Simulation summary

| Formula | Symmetry | Case | Theory | Remark | Result |
|---|---|---|---|---|---|
| Zr6N5 (zirconium nitride) | C2/m, no. 12 | - | r2SCAN, from the optical spectrum | - | intraband plasma energy ħω_p 3.81 eV |
| MnSiTe3 | R-3, no. 148 | - | r2SCAN+rVV10 | - | 3d-projected electron count per Mn site in the occupied bands 5.4; band center ε_3d − EF of occupied Mn states -3.50 eV; 3p-projected electron count per Si site in the occupied bands 2.6; 5s-projected electron count per Te site in the occupied bands 1.8; band center ε_5s − EF of occupied Te states -11.20 eV; 5p-projected electron count per Te site in the occupied bands 4.4 |
| L12 TaRh3 | Pm-3m | Al substituting for Rh, 16.7% Al | WC | - | average DOS within approximately ±0.4 eV of the Fermi level 0.541 states/eV per atom |
| Sb2TeSe2 | R3m, no. 160 | positive charge carriers (holes) | HSE06+SOC | - | maximum power factor divided by relaxation time at room temperature 23 ×10¹⁰ W/(m K² s); maximum power factor divided by relaxation time at 600 K 53 ×10¹⁰ W/(m K² s); maximum power factor divided by relaxation time at 900 K 84 ×10¹⁰ W/(m K² s) |
| Ca2B2O5 | P21/c | - | r2SCAN | - | high-frequency relative permittivity 2.75; min. optical phonon freq. 81 cm⁻¹; highest optical phonon frequency for q → 0 including the nonanalytic term 1496 cm⁻¹; 1/ε∞ − 1/ε_0 0.223 |
| Zn2Cs2As2Cl | I4/mmm, no. 139 | - | r2SCAN | - | heat of formation -0.95 eV per atom |
| TaVFe2 intermetallic | P4/mmm, no. 123 | - | r2SCAN | metallic, and in good metals electrons carry most of the heat | Pugh ratio (K/G) 2.05; longitudinal speed of sound 4.75 km/s; transverse elastic wave velocity vt 2.58 km/s; average speed of sound 2.88 km/s; Debye temperature θD 360 K; theoretical minimum κL 0.97 W m⁻¹ K⁻¹ |
| AlMo7 intermetallic | P4/mmm, no. 123 | - | r2SCAN+D3(BJ)+SOC | - | average DOS within approximately ±0.2 eV of the Fermi level 0.709 states/eV per atom |
| C4H4N4O8 | P-1, no. 2 | - | r2SCAN+rVV10 | - | mean atoms-in-molecules (AIM) charge on C 0.24 e; mean atoms-in-molecules (AIM) charge on H 0.16 e; mean atoms-in-molecules (AIM) charge on O -0.44 e; mean atoms-in-molecules (AIM) charge on N 0.49 e |
| SrGeOS | Pbcm, no. 57 | at 300 K | r2SCAN | - | median heat-carrier MFP 41 nm; v_median of heat-carrying phonons 2.2 km/s; median relaxation time of heat-carrying phonons 16 ps |
| VNi4Pt3 | I4/mmm | - | r2SCAN | - | average V spin magnetic moment within the atomic sphere 1.01 μB |
| Mn3Co4Si (manganese cobalt silicide) | I4/mmm, no. 139 | (101)-oriented surface, terminated by a half-occupied layer of Mn, with Co, Mn, Co and Si beneath | r2SCAN | - | specific surface energy 2.60 J m⁻² |
| Ca2K3SbO6 | C2/m, no. 12 | - | r2SCAN | - | principal EFG component Vzz at the Ca site 3.92 ×10²¹ V/m²; Ca quadrupolar asymmetry parameter ηQ 0.02; magnitude of the Ca quadrupole coupling constant 3.86 MHz; highest ν_NQR(Ca) 0.828 MHz; principal EFG component Vzz at the Sb site 1.93 ×10²¹ V/m²; Sb quadrupolar asymmetry parameter ηQ 0.10 |
| C40-type TaSi2(10−11)–NiAl(110) interface | - | - | r2SCAN+rVV10 | - | work of separation 3.00 J m⁻²; adhesion energy Wad (capped at twice the metal's surface energy) 3.00 J m⁻²; contact angle 60 degrees; film–substrate separation 1.48 Å |
| Nb3Au2 intermetallic | I4/mmm, no. 139 | -1.5% uniaxial strain along [100] | PET-OMat-S (machine-learned potential) | - | min. optical phonon freq. at Γ (imag. as negative) 82.34 cm⁻¹ |
| TmFe4Al8 intermetallic | I4/mmm, no. 139 | - | r2SCAN | - | partial DOS of Tm 5d states at EF per eV and Tm atom 0.49; partial DOS of Fe 3d states at EF per eV and Fe atom 0.86; partial DOS of Al 3p states at EF per eV and Al atom 0.18 |
| La2MnAgN (lanthanum manganese silver nitride) | P4/mmm, no. 123 | - | r2SCAN | - | interband ε2 averaged over 800–2500 nm 25 |
| BiInTe (bismuth indium telluride) | Pnma, no. 62 | - | r2SCAN+rVV10 | - | calculated E_gap 0.76 eV |
| Cs2TeF4Cl2 | I4/mmm | - | r2SCAN+D4 | - | mean high-frequency relative permittivity 2.334; mean long-wavelength refractive index 1.528; linear birefringence (e-ray index minus o-ray index) 0.160 |
| BaCu6P4 (barium copper phosphide) | I4/mmm, no. 139 | - | r2SCAN | - | 5p-projected electron count per Ba site in the occupied bands 6.0; band center ε_5p − EF of occupied Ba states -13.54 eV; 3d-projected electron count per Cu site in the occupied bands 9.7; band center ε_3d − EF of occupied Cu states -3.37 eV; 3p-projected electron count per P site in the occupied bands 4.3; band center ε_3p − EF of occupied P states -3.72 eV |
| Os2Al3 intermetallic | I4/mmm, no. 139 | (103)-oriented surface, Al-terminated, with Os beneath | r2SCAN | - | specific surface energy 2.60 J m⁻² |
| CaMgIr | Pnma | - | r2SCAN | - | electronic density of states N(EF) with SO coupling 0.48 per eV per atom; cohesive energy with SOC 3.71 eV per atom |
| LaCoSb (lanthanum cobalt antimonide) | Cmcm, no. 63 | - | r2SCAN | - | magnitude of the Co quadrupole coupling constant 54.1 MHz; highest ν_NQR(Co) 11.4 MHz; principal EFG component Vzz at the Sb site 1.14 ×10²¹ V/m²; Sb quadrupolar asymmetry parameter ηQ 0.70; magnitude of the Sb quadrupole coupling constant 15.0 MHz; highest ν_NQR(Sb) 4.17 MHz |
| ordered W0.6Mo0.4 | Fmmm, no. 69 | (010)-oriented surface, 6.7 Å film | r2SCAN | - | average DOS within approximately ±0.2 eV of the Fermi level 0.843 states/eV per atom |
| CaPdGa4 intermetallic | Pmma, no. 51 | - | r2SCAN | - | real part of the dielectric constant at a wavelength of 633 nm -11; Im(ε) at 633 nm 36 |
| CaScGa intermetallic | P4/nmm, no. 129 | - | r2SCAN | - | principal EFG component Vzz at the Ca site -0.56 ×10²¹ V/m²; Ca quadrupolar asymmetry parameter ηQ 0.00; magnitude of the Ca quadrupole coupling constant 0.551 MHz; highest ν_NQR(Ca) 0.118 MHz; principal EFG component Vzz at the Sc site 2.70 ×10²¹ V/m²; Sc quadrupolar asymmetry parameter ηQ 0.00 |
| NbMoSi2 | P3m1 | - | HSE06 | - | heat of formation -0.36 eV per atom |
| Cs2As3 | Fddd | - | HSE06 | - | calculated E_gap 1.29 eV |
| low-temperature WLa2O6 | - | - | r2SCAN | - | phonon free energy Fph(50 K) 60 meV atom⁻¹; phonon free energy Fph(100 K) 58 meV atom⁻¹; phonon free energy Fph(200 K) 46 meV atom⁻¹; phonon free energy Fph(298 K) 27 meV atom⁻¹; phonon free energy Fph(600 K) -71 meV atom⁻¹; phonon free energy Fph(1000 K) -256 meV atom⁻¹ |
| La2Ir4GeSb3 | P-4m2 | - | r2SCAN | - | small-sphere absorption in water over the 400–700 nm range 15 μm²/μm³; small-sphere absorption in water over the 700–1350 nm range 6.9 μm²/μm³ |
| ordered RuGa0.2Al0.8 | P4/mmm, no. 123 | - | r2SCAN | - | shortest Ru–Al distance 2.58 Å; shortest Ru–Ga distance 2.59 Å |
| Y3Pt2Ge4 (yttrium platinum germanide) | C2/m, no. 12 | - | r2SCAN | - | (ρλ)_max (worst transport axis) 33.5 ×10⁻¹⁶ Ω m² |